We ran PBE+D3(BJ) on GeSc2Se2Te2 (R-3m) and found that its unit cell volume (hexagonal axes, Z = 3) is 571.7 Å³. We ran HSE06+D3 on HfSnS4 (P-3m1) and found that its unit cell volume is 128.9 Å³ and its number of formula units Z is 1.